DFT results

formula  symmetry  system  method  remark  work function φ [eV]
Nb4SiTe4  Pbam  (010) surface, ending in Te over Te and Nb  r2SCAN+rVV10  -  5.0
Re4Os4Ge3Si10  No. 15  (21-1) surface  r2SCAN  -  4.8
Fe13Ge2  P-1  (010) surface  r2SCAN  -  4.3
EuAl2Ge  No. 62  (100) surface, outermost layer Ge, subsurface EuAl  r2SCAN  -  4.1
Lu3Pd  Pnma  (010) surface  r2SCAN+rVV10  -  3.1
YRu4P2  P42/mnm  (001) surface, 9.4 Å film  HSE06  -  4.2
Nb4Ru  No. 12  (010) surface  r2SCAN  -  4.4
RbAuZn  No. 164  (0001) surface  LDA  -  1.7
NdRh3C  No. 221  (100) surface, outermost layer NdRh, subsurface Rh2C  r2SCAN  -  3.3
CaZn2Al2  No. 139  (001) surface, outermost layer Zn, subsurface 2 Al  r2SCAN  -  3.9
Cu3Au-type Ni3Pt  -  (111) surface  r2SCAN  -  4.9
ZrMn2  No. 194  (21-30) surface  r2SCAN  -  3.8
W5Si3  No. 140  (321) surface  LDA  -  4.7
TaMoSi  No. 189  (10-10) surface, 6.0 Å thick film  r2SCAN+SOC  -  4.6
Ag7Cu2  P-1  (100) surface, 9.6 Å film  HISS  doubtful: a label or description may not fit the structure that was computed  4.0
TaCo4Ga3  No. 139  (101) surface, outermost layer Co, subsurface Ga, Co and Ta  r2SCAN  -  4.6
CrB-type ZrAl  Cmcm  (100) surface  r2SCAN+rVV10  -  3.3
Fe2Co3Ni2  -  (100)-oriented slab, film thickness ~8 Å, plane indexed on the ordered lattice  HSE06  -  3.9
SrAgAs  No. 194  (0001) surface, outermost layer half a plane of Sr, subsurface AgAs  r2SCAN  The ionisation energy lies outside the usual range, so it may be wrong  1.5
Mg4In3  No. 71  (001) surface  r2SCAN  -  3.7
La2NiRhGe4  No. 38  (001) surface, outermost layer half a plane of Ge, subsurface Ge and La  r2SCAN  -  5.1
YPaIr  No. 62  (101) surface  r2SCAN  -  3.3
NbAu4  No. 87  (110) surface, 13.5 Å thick film  r2SCAN  -  5.1
YTe3  No. 11  (001) surface  r2SCAN+rVV10  -  5.6
Pd13Ge2  No. 2  (11-2) surface  r2SCAN+rVV10  -  5.1
HfRu3Ga2  No. 164  (0001) surface, outermost layer Ru, subsurface Ga  r2SCAN  -  4.6
CaGa4  No. 139  (112) surface, outermost layer Ga, subsurface CaGa2  r2SCAN  -  3.9
CaAgAs  No. 189  (11-21) surface, outermost layer 2 As, subsurface 2 Ca  r2SCAN  -  4.2
Au4Cu  No. 87  (100) surface, 6.4 Å thick film  HSE06  -  4.7
MoPt2Si3  Pmc21  (001) surface, ending in 2 Si over MoPt2  r2SCAN  -  5.0
SrPdSi  No. 198  (001) surface, 6.5 Å thick film  LDA  -  3.6
MnIrSi  No. 62  (001) surface, outermost layer Mn, subsurface Si  r2SCAN  -  4.2